We ran r2SCAN+rVV10 on monoclinic lithium tellurite in No. 15 and found that its Li RMS displacement per axis at 298 K is 0.121 Å, its Te RMS displacement per axis at 298 K is 0.092 Å and its O RMS displacement per axis at 298 K is 0.112 Å.

We ran r2SCAN+U on delafossite CuFeO2 in R-3m and found that its Λ_50 (r2SCAN+U phonon BTE, 300 K) is 84.2 nm, its four-phonon scattering fraction for heat-carrying modes at room temperature from the Boltzmann transport equation with r2SCAN+U is 17.6 % and its fraction of bulk lattice thermal conductivity retained at a grain size of 50 nm (300 K, r2SCAN+U) is 41.6 %.

We ran r2SCAN + spin-orbit coupling on tetragonal CoPdAl2 in No. 123 and found that its μ₀M_spin is 0.25 T.

We ran r2SCAN meta-GGA on orthorhombic NbNi2B2 in No. 36 and found that its B–B nearest-neighbor distance is 1.80 Å, its nearest-neighbour Ni–B distance is 2.04 Å and its nearest-neighbour Nb–B distance is 2.48 Å.

We ran r2SCAN meta-GGA on ErReB4 in Pbam and found that its C_abs/V of a small sphere in water (400–700 nm) is 12 μm²/μm³ and its C_abs/V of a small sphere in water (700–1350 nm) is 5.0 μm²/μm³.

We ran r2SCAN+rVV10 on a D03 LaMg3(100)/monoclinic La2Si2O7(011) junction (remark: this method failed a lab check: work of separation) and found that its work of separation W_sep is 1.10 J/m^2.

We ran r2SCAN+rVV10 on monoclinic CaAgScTe3 in No. 12 and found that its average Bader volume of Ag is 22.5 Å^3, its average Bader volume of Ca is 15.2 Å^3, its average Bader volume of Sc is 12.1 Å^3 and its average Bader volume of Te is 39.8 Å^3.

We ran r2SCAN meta-GGA on Sr2MgIr4Sn3 in P-4m2 and found that its elastic stiffness constant C11 is 159 GPa, its elastic stiffness constant C12 is 66.1 GPa, its elastic stiffness constant C13 is 96.1 GPa, its elastic stiffness constant C33 is 164 GPa, its elastic stiffness constant C44 is 36.4 GPa and its elastic stiffness constant C66 is 46.2 GPa.

When monoclinic Ca2MgMnSe4 in No. 10 (temp. 300 K) is calculated with r2SCAN meta-GGA, the κ_L along a in a single 100 nm grain is 2.5 W/(m K), the single-grain lattice thermal conductivity κ_l (b axis, 100 nm grain) is 2.6 W/(m K) and the lattice thermal conductivity along the c axis within a single 100 nm grain is 2.5 W/(m K).

We ran r2SCAN meta-GGA on tetragonal Y2TiPt4Si3 in No. 115 and found that its N(E_F) with SOC is 0.76 per eV per atom and its cohesive energy E_c including the spin-orbit interaction is 5.90 eV/atom.

We ran PET-OMAD-S (machine-learned potential) on SrPt2ZnIn in I-4m2 and found that its isotropic shear modulus μ (Hill approximation) is 24.86 GPa, its Hill-averaged Young's modulus is 68.52 GPa, its second-order elastic constant C11 is 113.6 GPa, its second-order elastic constant C12 is 68.42 GPa, its second-order elastic constant C13 is 87.45 GPa and its second-order elastic constant C33 is 153.8 GPa.

When cubic plutonium monotelluride in No. 225 is calculated with r2SCAN+rVV10, the C_abs/V of a small sphere in water (400–700 nm) is 16 μm²/μm³ and the C_abs/V of a small sphere in water (700–1350 nm) is 14 μm²/μm³.

When MgS0.0625Se0.9375/Zn0.125Cd0.875S on InP(001) is calculated with HSE06 + spin-orbit coupling, the E_c(Zn0.125Cd0.875S) - E_c(MgS0.0625Se0.9375) is -1.13 eV, the E_v(MgS0.0625Se0.9375) - E_v(Zn0.125Cd0.875S) is -0.293 eV, the calculated energy gap of MgS0.0625Se0.9375 is 3.54 eV and the calculated energy gap of Zn0.125Cd0.875S is 2.12 eV.

We ran r2SCAN meta-GGA on orthorhombic Dy3GaS6 in No. 36 (temp. 600 K) and found that its force from third-order IFCs as % of that from second-order IFCs at classical thermal displacements is 26, its percent of heat-carrying phonon scattering due to four-phonon processes is 9 and its coherences' conductivity κ_C as a percentage of total lattice thermal conductivity is 15.

When Sr3NiPtO6 in R-3c is calculated with r2SCAN+U, the mean atoms-in-molecules (AIM) charge on Sr is 1.60 e, the mean atoms-in-molecules (AIM) charge on Ni is 1.23 e, the mean atoms-in-molecules (AIM) charge on Pt is 1.45 e and the mean atoms-in-molecules (AIM) charge on O is -1.25 e.

We ran r2SCAN+rVV10 on cubic Rb2PaI6 in No. 225 and found that its formation energy relative to the convex hull is 24 meV/atom, its crystal binding energy relative to isolated atoms is 3.35 eV/atom, its mass per unit volume is 4.72 g/cc and its formation energy E_f calculated with spin–orbit coupling (SOC) is -1.418 eV/atom.